Simulation summary

We ran r2SCAN+rVV10 on NiSeS [P213] and found that its magnetic moment is 0.00 μB/formula unit.
When WMoCo6 [#187] is calculated with DFT-r2SCAN (remark: other calculations of this phase find no net moment), the magnetic moment is 3.63 μB/formula unit.
We ran PBEsol+U+SOC on Gd2InO2 [#139] (remark: another spin order may be lower) and found that its magnetic moment is 14.45 μB/formula unit.
When SrLaAlO4 [#107] is calculated with r2SCANh, the magnetic moment is 0.00 μB/formula unit.
We ran HSEsol on SbO(AsO4) [#19] and found that its magnetic moment is 0.00 μB/formula unit.
When Ce2Pt3ZnSi4 [#115] is calculated with DFT-r2SCAN, the magnetic moment is 0.00 μB/formula unit.
We ran DFT-r2SCAN on zeta-Mn2N and found that its magnetic moment is 0.00 μB/formula unit.
When LaYCu4 [#191] is calculated with DFT-r2SCAN, the magnetic moment is 0.00 μB/formula unit.